Simulation summary

crystal & symmetry & method & result \\
\hline
SiSb$_{4}$ & P-3m1 & r2SCAN+rVV10 & volume of the unit cell 864.3 Å³; number of formula units Z 6 \\
MgSiCl$_{6}$ & R-3 & HSE06 hybrid DFT & volume of the unit cell (hexagonal axes, 24 atoms) 512.7 Å³ \\
Hf$_{2}$CN & R-3m & DFT (PBEsol) & volume of the unit cell (hexagonal axes) 283.1 Å³; number of formula units Z 6 \\
Rh$_{3}$Ru$_{4}$Zr$_{4}$As$_{6}$ & I4/mmm & DFT (PBE) & volume of the unit cell 551.8 Å³; number of formula units Z 2; volume per atom 16.23 Å³ \\
CrFeMgO$_{4}$ & Imma & HSE06 hybrid DFT & volume of the unit cell (28 atoms) 294.6 Å³; volume per atom 10.52 Å³ \\
ordered Ga$_{0.5}$Al$_{0.5}$Sb & R-3m & LAK & volume of the unit cell (hexagonal axes, 12 atoms) 300.5 Å³ \\
CuLiK$_{4}$AsP & Cm & PET-OMAD-S (machine-learned potential) & volume of the unit cell 436.4 Å³; number of atoms in the cell 16; volume per atom 27.27 Å³ \\
RhPt$_{2}$PdO$_{6}$ & Cmmm & r2SCAN meta-GGA & volume of the unit cell 228.4 Å³; number of formula units Z 2 \\
C$_{16}$H$_{22}$Br$_{6}$F$_{2}$N$_{2}$Si & P-1 & HSE06+D3 & volume of the unit cell 594.7 Å³; number of atoms in the cell 49 \\
BaCdSnO4 & Pmc21 & DFT (PBEsol) & volume of the unit cell 212.6 Å³; number of atoms in the cell 14 \\
Ag2CdSiTe4 & I-42m & r2SCAN meta-GGA & volume of the unit cell 505.1 Å³; number of atoms in the cell 16 \\
Sc3NiGa3Ge2 & P-62m & r2SCAN meta-GGA & volume of the unit cell (Z = 1) 150.9 Å³ \\
CuAgGe4P6 & Cm & r2SCAN+D3(BJ) & volume of the unit cell (Z = 2) 472.8 Å³ \\
Al$_{5}$Rh$_{3}$ & Cmm2 & DFT (PBEsol) & volume of the unit cell (16 atoms) 225.1 Å³ \\
Sn4C5 & I4/m & DFT (PBEsol) & volume of the unit cell (18 atoms) 257.4 Å³ \\
In$_{3}$Ru$_{6}$Ta$_{2}$Zr & Cmmm & MACE-MPA-0 (machine-learned potential) & volume of the unit cell (24 atoms) 400.0 Å³ \\